DFT results

| Formula | Space group | Case | Functional | Result |
|---|---|---|---|---|
| In2SbP | I-42d | at 600 K | r2SCAN+rVV10 | cubic anharmonic force as a percentage of the harmonic force at classical thermal displacements 26; four-phonon percentage of the total scattering rate of heat-carrying phonons 25; percent of lattice heat conduction due to interband phonon tunneling 2 |
| Ba3CaSe4 | Cmmm, #65 | temperature: 300 K | r2SCAN+rVV10 | cubic anharmonic force as a percentage of the harmonic force at classical thermal displacements 19; four-phonon percentage of the total scattering rate of heat-carrying phonons 11; percent of lattice heat conduction due to interband phonon tunneling 4 |
| CsBiNb2O7 | Pmc21 | at 300 K | r²SCAN | cubic anharmonic force as a percentage of the harmonic force at classical thermal displacements 15; four-phonon percentage of the total scattering rate of heat-carrying phonons 13; percent of lattice heat conduction due to interband phonon tunneling 20 |
| D022 VPd3 | I4/mmm | at 600 K | r²SCAN | cubic anharmonic force as a percentage of the harmonic force at classical thermal displacements 23; four-phonon percentage of the total scattering rate of heat-carrying phonons 13; percent of lattice heat conduction due to interband phonon tunneling 7 |
| Y3VO6 | Cmc21 | at 600 K | r2SCAN+U | cubic anharmonic force as a percentage of the harmonic force at classical thermal displacements 21; four-phonon percentage of the total scattering rate of heat-carrying phonons 9; percent of lattice heat conduction due to interband phonon tunneling 28 |
| Pb2CdO2Br2 | C2/m | at 300 K | r2SCAN+rVV10 | cubic anharmonic force as a percentage of the harmonic force at classical thermal displacements 20; four-phonon percentage of the total scattering rate of heat-carrying phonons 13; percent of lattice heat conduction due to interband phonon tunneling 5 |
| MnTiTeO6 | P-31c, #163 | temperature: 300 K | r2SCAN+U | cubic anharmonic force as a percentage of the harmonic force at classical thermal displacements 13; four-phonon percentage of the total scattering rate of heat-carrying phonons 7; percent of lattice heat conduction due to interband phonon tunneling 7 |
| Hg2P3Cl | C2/c, #15 | temperature: 300 K | r²SCAN | cubic anharmonic force as a percentage of the harmonic force at classical thermal displacements 16; four-phonon percentage of the total scattering rate of heat-carrying phonons 32; percent of lattice heat conduction due to interband phonon tunneling 7 |
| MgNiP2O7 | P-1, #2 | temperature: 300 K | r2SCAN+U | cubic anharmonic force as a percentage of the harmonic force at classical thermal displacements 13; four-phonon percentage of the total scattering rate of heat-carrying phonons 11; percent of lattice heat conduction due to interband phonon tunneling 8 |
| BaYGe4N7 | P63mc, #186 | temperature: 600 K | r²SCAN | cubic anharmonic force as a percentage of the harmonic force at classical thermal displacements 20; four-phonon percentage of the total scattering rate of heat-carrying phonons 19; percent of lattice heat conduction due to interband phonon tunneling 13 |
| Sc2(SeO3)2(SeO4) | P21/c | at 300 K | r²SCAN | cubic anharmonic force as a percentage of the harmonic force at classical thermal displacements 15 |
| Ba3MgRh2O9 | P63/mmc, #194 | temperature: 600 K | r²SCAN | cubic anharmonic force as a percentage of the harmonic force at classical thermal displacements 23; four-phonon percentage of the total scattering rate of heat-carrying phonons 13; percent of lattice heat conduction due to interband phonon tunneling 20 |